Formula; Space group; Functional; Result
Ca3Mn5Cl16; Cm; r2SCAN+U+rVV10; unit-cell volume (48 atoms) 1189 Å³
Cs5HBr2F2; C2/m; SevenNet-l3i5 (machine-learned potential); unit-cell volume (Z = 2) 789.9 Å³
Pd9Pt2Zn; P4/mmm; DFT-r2SCAN; unit-cell volume (12 atoms) 178.1 Å³
HfSi3O8; C222; DFT-r2SCAN; "unit-cell volume 236.0 Å³; number of atoms in the cell 24"